Simulation summary

According to r2SCAN+rVV10, a cubic TiRu(110)/cubic zinc sulfide (110) stack (remark: this method failed a lab check: work of separation) has a separation work of 2.27 J m⁻².

According to r2SCAN + SOC, Sc2SeS2 (space group Immm) has an electrical conductivity per relaxation time σ/τ of the undoped material at 900 K of 0.00058 ×10¹⁸ per Ω m s.